{"compound": "MoFe8", "space_group": "I4/mmm", "method": "DFT (r2SCAN)", "remark": "doubtful; another spin order may be lower", "total magnetic moment per formula unit [μB]": 17.61}
{"compound": "MnCo", "space_group": "Pm-3m", "method": "WC", "magnetic moment per formula unit [μB]": 3.98}